Computed values

* Sr3Ca2Ag4 [C2/m, monoclinic]: r²SCAN Sr 4d contribution to N(EF) in states per eV per Sr atom 0.69, Ca 3d contribution to N(EF) in states per eV per Ca atom 0.64, Ag 4d contribution to N(EF) in states per eV per Ag atom 0.026
* ZrZn3 [Pmmn]: r²SCAN interband ε2 at 3 eV 10, interband ε2 at 5 eV 11
* Ti8W3N12 [C2/m, monoclinic]: r²SCAN calculated density 8.07 g/cm3, E_coh 6.64 eV/atom, DOS at the Fermi level 0.35 per eV per atom
* C36H34N2NiO6 [P-1, triclinic]: r2SCAN+rVV10 size of the Ni NMR quadrupolar coupling CQ 13.6 MHz, maximum nickel nuclear quadrupole resonance (NQR) frequency 7.55 MHz
* B-phase VO2: r2SCAN+U per-atom electron population of the occupied V(3d) states 3.0, occupied V 3d band center relative to the Fermi level -4.08 eV, per-atom electron population of the occupied O(2p) states 4.8, occupied O 2p band center relative to the Fermi level -4.61 eV
* BaRuSi [P4/nmm]: r²SCAN (remark: metallic, and in good metals electrons carry most of the heat) Pugh's ratio B/G 1.48, compressional wave velocity 3.12 km/s, shear sound velocity 1.86 km/s, Debye velocity 2.06 km/s, Debye temperature θD 198 K, glass limit of κ_lat 0.40 W/m·K
* Y2AgZn4Al3 [P-4m2, tetragonal]: r²SCAN K0 85 GPa
* BaHfSeS2 [P4/mmm, tetragonal]: r2SCAN+rVV10 and r2SCAN frequency of the strongest IR mode 333 cm-1, integrated intensity of the strongest infrared absorption band 2260 km/mol, sum of IR intensities 4901 km/mol, highest LO frequency of the IR-active modes 421 cm-1
* Rb3Pb2CeS6 [C2/m, monoclinic]: r2SCAN+rVV10 ρλ along the worst axis 891 ×10⁻¹⁶ Ω m²
* SeF [P1, triclinic]: r2SCAN+rVV10 computed direct band gap 1.78 eV
* Ba2WAlO6 [Fm-3m, cubic]: PET-MAD-S 1.6 (machine-learned potential) K0 178 GPa
* PbSe(100) (Fm-3m) on GeAsSe(001) (Pnna): r2SCAN+rVV10 with HSE06 band edges VBM of PbSe relative to GeAsSe 1.26 eV
* Ti2Ge3C5 [R3m, rhombohedral]: GGA-PBEsol orientationally averaged effective hole mass (harmonic average) 0.516 m_0, polycrystalline shear modulus in the Voigt-Reuss-Hill approximation 90.10 GPa, Hill-averaged Young's modulus 231.1 GPa, C11 328.8 GPa, C12 104.3 GPa
* KPb2LaSe4 [P2/m, monoclinic]: r2SCAN+rVV10 shifted to the HSE06 gap refractive index n (λ → ∞) 2.86, electronic contribution to the dielectric constant 8.20, refractive index n (λ = 589 nm) 3.25, Δn(λ → ∞) 0.133, Δn at 589 nm 0.213, direct absorption onset at α = 1 μm⁻¹ 2.34 eV
* BaGe6N8 [Imm2, orthorhombic]: r²SCAN highest longitudinal piezoelectric constant e 0.74 C m⁻², effective d33 along the optimum direction 3.0 pC/N, highest piezoelectric d constant for shear deformation 5.3 pC/N, hydrostatic charge coefficient dh (absolute value) 3.4 pC/N, maximum longitudinal piezoelectric voltage coefficient g33* 23.9 mV m/N, highest electromechanical coupling constant K² (thickness mode) 1.6 %
* paracelsian (BaAl2Si2O8): HSE electronic contribution to the dielectric constant 2.46, index of refraction (n) 1.57, linear birefringence 0.016, sub-bandgap reflectance 0.049, electronic contribution to the polarizability 14.6 Å³ per formula unit [observed: refractive index = 1.5824 (paracelsian, at 589 nm); BaAl2Si2O8 (celsian, C2/c): size of the birefringence = 0.01 (at 589 nm)]
* Na2Ag2MnCl6 [C2/m, monoclinic]: r2SCAN+U+rVV10 shifted to the HSE06 gap refractive index n (λ → ∞) 1.81, electronic contribution to the dielectric constant 3.27, refractive index n (λ = 589 nm) 1.84, Δn(λ → ∞) 0.015, Δn at 589 nm 0.019, Abbe no. 37
* cubic antiperovskite Mn3InN: r²SCAN volume-normalised absorption cross-section of a small spherical particle in water over 400–700 nm 17 μm²/μm³, volume-normalised absorption cross-section of a small spherical particle in water over 700–1350 nm 8.0 μm²/μm³
* CuCo2InS4 [I-42m, tetragonal]: r²SCAN E_form -0.58 eV/atom
* SrW2O6(010) surface [C2/m, monoclinic], 17.6 Å thin film: GGA-PBEsol surface EA 4.64 eV
* HfFeNiAl [F-43m]: r²SCAN fractional change in magnetic moment per fractional change in volume 2.38, K 156 GPa
* monoclinic HfO2, Al_Hf–Ba_Hf complex: r²SCAN (remark: the host may rearrange around Al_Hf–Ba_Hf(0); the host may rearrange around Al_Hf–Ba_Hf(-1)) (0/−) CTL above the VBM 0.26 eV
* β-LiAsSe2: HSE06+SOC σ/τ in the direction of maximum conductivity at zero doping and T = 600 K 0.00023 ×10¹⁸ per Ω m s, σ/τ in the direction of maximum conductivity at zero doping and T = 900 K 0.023 ×10¹⁸ per Ω m s, undoped σ/τ along the second-best conducting axis at 600 K 4.6e-05 ×10¹⁸ per Ω m s, undoped σ/τ along the second-best conducting axis at 900 K 0.0044 ×10¹⁸ per Ω m s, undoped conductivity-to-relaxation-time ratio in the third most conductive principal direction at 600 K 2e-05 ×10¹⁸ per Ω m s, undoped conductivity-to-relaxation-time ratio in the third most conductive principal direction at 900 K 0.0015 ×10¹⁸ per Ω m s
* BaRh2Sn2 [P4/nmm]: r²SCAN volume-normalised absorption cross-section of a small spherical particle in water over 400–700 nm 28 μm²/μm³, volume-normalised absorption cross-section of a small spherical particle in water over 700–1350 nm 6.4 μm²/μm³